compound; symmetry; theory; result
LaZnSiSb; P4/nmm, tetragonal; r2SCAN+rVV10; "unit-cell volume 185.4 Å³; number of formula units Z 2"
La3Pd6Cu2 intermetallic; Im-3m, cubic; r2SCAN; "cell volume V (Z = 4) 881.8 Å³; volume per atom 20.04 Å³"
CuIn2PSe2; I-4m2; r2SCAN; "conventional cell volume 299.8 Å³; number of atoms in the cell 12"
C15 ScNi2; -; PBEsol; "unit cell volume 316.0 Å³; number of atoms in the cell 24"